When a Ni4B3 contact on β-Ga2O3(100) is calculated with r2SCAN meta-GGA, the interfacial energy γ is 2.09 J/m2.
Experiment gives V2O5 (Pmmn) a bulk modulus of 50 GPa. We ran r2SCAN+rVV10 on V2O5 in No. 12 and found that its ∂Eg/∂p is -75.5 meV/GPa, its theoretical derivative of the band gap with respect to ln V is 3.60 eV, its theoretical volume deformation potential of the minimum direct band gap is 2.02 eV and its bulk modulus under hydrostatic loading is 47.7 GPa.
When Li2MgGeSe2S2 in C2 is calculated with B3PW91, the theoretical E_gap is 3.8 eV.
We ran r2SCAN meta-GGA on Ti3AsN in Cmcm and found that its N(EF) is 0.44 per eV per atom.
We ran DFT (PBEsol) on a Zn_Ga center (site 2 of 3) in ordered In0.5Ga0.5N in No. 6 (1/6 substitution) and found that its substitution energy E_sub is 2.2 eV.
When a nearest-neighbor Vac_O–Vac_Hf pair in ordered Hf0.5Zr0.5O2 in No. 7 (ordered alloy) is calculated with HSE06 hybrid DFT (remark: the host may rearrange around v_Hf–v_O(+1); the host may rearrange around v_Hf(-1); v_Hf can rearrange into a lower defect), the binding energy (energy cost of separating the pair) for (Vac_Hf-Vac_O)[+] from Vac_Hf[-] + Vac_O[2+] is 1.70 eV.
We ran DFT (PBEsol) on K2Rh2SeS3 in No. 8 and found that its average volume per atom is 20 Å^3/atom.
When PF3 in No. 40 (external pressure of 2 GPa) is calculated with HSE06+D3(BJ), the theoretical smallest direct gap is 7.404 eV.
When Ta2Mo3 in No. 139 is calculated with SevenNet-0 (machine-learned potential), the Hill shear modulus is 41.85 GPa, the Young's modulus E in the Hill approximation is 118.5 GPa, the elastic stiffness constant C11 is 294.6 GPa, the elastic stiffness constant C12 is 216.9 GPa, the elastic stiffness constant C13 is 200.2 GPa and the elastic stiffness constant C33 is 285.0 GPa.
When Ca2LaNbO6 in Pc is calculated with r2SCAN meta-GGA, the single-crystal elastic constant C11 is 230 GPa, the single-crystal elastic constant C12 is 112 GPa, the single-crystal elastic constant C13 is 90.1 GPa, the single-crystal elastic constant C22 is 232 GPa, the single-crystal elastic constant C23 is 86.4 GPa and the single-crystal elastic constant C33 is 212 GPa.
We ran r2SCAN meta-GGA on Nb2Pd9Cu in No. 123 and found that its reflectance at a wavelength of 450 nm is 61 %, its reflectance at a wavelength of 550 nm is 63 %, its reflectance at a wavelength of 633 nm is 66 % and its reflectance at a wavelength of 650 nm is 66 %.
We ran phonons alone in r2SCAN, at 300 K on Sc5CN4 in No. 87 and found that its electronic mean free path ℓ at T = 300 K is 13.4 nm and its ρph(300 K) is 17.15 μΩ cm.
We ran r2SCAN meta-GGA on Zn6Ga2Al in No. 2 and found that its Drude plasma energy ħΩ_p is 9.48 eV, its √⟨v_F²⟩ is 13.9 ×10⁵ m/s, its resistivity–mean free path product (ρλ) is 8.08 ×10⁻¹⁶ Ω m², its smallest principal plasma frequency is 8.47 eV, its largest intraband plasma frequency is 10.14 eV and its best-axis ρλ is 7.43 ×10⁻¹⁶ Ω m².
We ran r2SCAN meta-GGA on YMn3Al4O12 in No. 204 (remark: not the ground state) and found that its hole eff. mass (directional harmonic avg.) is 3.219 m_e, its Hill shear modulus is 148.1 GPa, its Young's modulus E in the Hill approximation is 366.3 GPa, its elastic stiffness constant C11 is 417.3 GPa, its elastic stiffness constant C12 is 139.6 GPa and its elastic stiffness constant C44 is 154.6 GPa.
When Hf5Zn4Al in No. 123 is calculated with r2SCAN meta-GGA, the Fermi-level DOS including spin-orbit effects is 0.37 per eV per atom and the cohesive energy with SOC is 4.20 eV/atom.
We ran r2SCAN+rVV10 on Cs3Y2PaSe6 in C2/m and found that its PDOS(EF) of yttrium 4d orbitals per eV per atom of Y is 0.84, its PDOS(EF) of protactinium 6d orbitals per eV per atom of Pa is 0.59, its PDOS(EF) of protactinium 5f orbitals per eV per atom of Pa is 2.56 and its PDOS(EF) of selenium 4p orbitals per eV per atom of Se is 0.054.
We ran r2SCAN+rVV10 with HSE06 band edges on the Sb(0001)/monolayer BiOBr junction (remark: this method failed a lab check: a barrier's change between two contacts, against spectra) and found that its p-type Schottky barrier height is 3.249 eV.
When La2CuTiO6 in No. 14 is calculated with r2SCAN+U, the magnitude of the Cu quadrupole coupling constant is 123 MHz, the highest pure quadrupole resonance frequency of copper is 61.6 MHz, the electric field gradient Vzz at Ti is 2.34 ×10²¹ V/m², the quadrupole asymmetry parameter for titanium is 0.91, the magnitude of the Ti quadrupole coupling constant is 14.0 MHz and the highest pure quadrupole resonance frequency of titanium is 2.73 MHz.
We ran HSE06 hybrid DFT on a Cu_Ag center in NaAg3S2 in No. 227 (1/12 substitution) and found that its substitution energy E_sub is -0.3 eV.
We ran r2SCAN meta-GGA on the (11-20) face of Zr2Se3 in No. 148 and found that its WF is 4.5 eV.
We ran r2SCAN+U on the (11-20) face of Ca4CoO6 in No. 167 (top layer 2 Ca, then 2 O, from the bulk band edges) and found that its surface electron affinity χ is 2.5 eV.
When Mg2ZnHg3Se3Te3 in No. 8 is calculated with WC (remark: doubtful: it includes the strain energy of another functional's geometry), the enthalpy of formation is -0.5 eV/atom.
When orthorhombic Sr2Si is calculated with r2SCAN+SOC, the spin splitting of the valence band is 0.00 meV, the valence-band spin-splitting coefficient α is 0.00 eV Å, the conduction-band spin splitting Δc is 0.00 meV and the spin-splitting coefficient αCB is 0.00 eV Å.
We ran r2SCAN+rVV10 on Ag2HgGeTe4 in No. 82 (T = 300 K) and found that its median mean free path of heat-carrying phonons is 5.5 nm, its median vg of heat-carrying phonons is 1.3 km/s and its median phonon lifetime (heat-carrying modes) is 3.4 ps.
We ran r2SCAN meta-GGA on Ba3Sr2InAl5 in No. 187 and found that its bulk modulus B0 is 31 GPa.
We ran r2SCAN meta-GGA on BaGaGeH in P3m1 and found that its average volume per atom is 21 Å^3/atom.
We ran HSE06 hybrid DFT on Ca2Pd3PtSb4 in No. 115 and found that its theoretical E_gap is 0.0 eV.
We ran r2SCAN meta-GGA on Sr2Ag4In3Al in No. 115 and found that its average volume per atom is 25 Å^3/atom.
We ran r2SCAN+rVV10 on δ-NbN(100)/Ag2BaSnS4(001) (remark: this method failed a lab check: work of separation) and found that its separation work is 0.821 J/m2.
We ran HSE06 hybrid DFT on Sn on Bi's site in Bi3InO6 in R-3 and found that its charge-state transition level (+/-) referenced to the VBM is 2.20 eV and its charge-state transition level (+/-) under the CBM is 1.18 eV.
We ran r2SCAN shifted to the HSE06 gap+SOC on SrPb3Br8 in R-3m and found that its E_onset (direct absorption, α = 1/μm) is 3.30 eV, its theoretical onset–gap separation (E_onset − E_gap) is 0.20 eV, its E_onset (direct absorption, α = 10/μm) is 3.63 eV, its α_dir(589 nm) is 0.00 per μm and its maximum theoretical PV efficiency for a 0.5-micrometer-thick absorber (direct absorption only) is 2.1 %.
When WSi2(110)/K3Sb(0001) is calculated with r2SCAN+rVV10 (remark: this method failed a lab check: work of separation), the separation work is 0.68 J/m2.